| Crystal | Space group | System | Theory | Result |
|---|---|---|---|---|
| AgHg2GaS4 | I-42m | (101) surface, ending in half a plane of Ag over S | r2SCAN meta-GGA | surface formation energy 0.29 J m⁻² |
| Ta4Rh3 | P6/mmm, hexagonal | - | TPSS | formation enthalpy -0.37 eV per atom |
| Sc6CrSb2 | P-62m | - | r2SCAN meta-GGA | shortest Sc–Cr bond length 2.74 Å; shortest Sc–Sb bond length 2.97 Å |
| NbAu4 | - | (0001) film, about 12 Å thick ({111} on the underlying cubic axes), with Ni for the outermost Au | PBEsol+SOC | electronic density of states near the Fermi level (within about 0.2 eV) 1.717 states/eV per atom; largest on-site spin moment 0.590 μ_B; maximum on-site orbital magnetic moment (absolute value) 0.084 μ_B |